We ran LDA on orthorhombic Ag$_{3}$Cd$_{2}$ in Immm, orthorhombic and found that its volume of the conventional unit cell is 171.8 Å³ and its number of atoms in the cell is 10.
We ran N12-SX on monoclinic Zn$_{2}$Ge$_{2}$P$_{3}$As in C2, monoclinic and found that its volume of the conventional unit cell is 327.9 Å³ and its number of atoms in the cell is 16.
We ran r2SCAN on tetragonal AlAuNi$_{2}$ in P4/mmm, tetragonal and found that its volume of the conventional unit cell (4 atoms) is 50.92 Å³.
When orthorhombic Sc$_{3}$Th$_{5}$ in Cmmm, orthorhombic is calculated with r2SCAN, the volume of the conventional unit cell is 475.2 Å³ and the number of atoms in the cell is 16.
We ran r²SCAN+rVV10 on hexagonal GaTe in P63/mmc and found that its volume of the conventional unit cell (8 atoms) is 243.4 Å³.
When orthorhombic NbTa$_{3}$ in Cmmm, orthorhombic is calculated with PET-MAD-S 1.6 (machine-learned potential), the volume of the conventional unit cell is 145.5 Å³ and the number of atoms in the cell is 8.
We ran r²SCAN+U+rVV10 on rhombohedral MnBiO$_{3}$ in R3m, rhombohedral and found that its volume of the conventional unit cell (hexagonal axes) is 188.8 Å³ and its number of formula units Z is 3.
When WC in P63/mmc is calculated with MS2, the volume of the conventional unit cell is 41.45 Å³ and the number of formula units Z is 2.